Ag2Au3 in No. 139 was studied in r2SCAN, where its theoretical band gap with SOC equals 0.00 eV.
Ag8MgZn15Al8O32 in No. 82 was studied in r2SCANh, where its theoretical band gap with SOC equals 1.65 eV, its ρ_calc equals 5.59 g cm⁻³ and its energy relative to competing phases equals 90 meV atom⁻¹.
filled skutterudite CeOs4Sb12 was studied in r2SCAN, where its theoretical band gap with SOC equals 0.00 eV. In the lab, it shows an optical gap of 0.03 eV (filled skutterudite, optical).
LaPdSn3 in No. 107 was studied in r2SCAN, where its theoretical band gap with SOC equals 0.00 eV.
A random substitutional alloy of (Ba0.25Sr0.75)2SiO4 in No. 62 was studied in HSE06 (remark: The cell didn't keep the structure that is given, since the atoms of one kind of site moved 0.33 Å together, so its values are those of a distorted form), where its theoretical band gap with SOC equals 6.30 eV.
Within HSE06, Sc5Ru6Sb in No. 71 is found to have a theoretical band gap with SOC of 0.00 eV.
Mg2IrBi in No. 123 was studied in HSE06, where its theoretical band gap with SOC equals 0.00 eV.
Cu6AgAu5 in No. 65 was studied in r2SCAN, where its theoretical band gap with SOC equals 0.00 eV.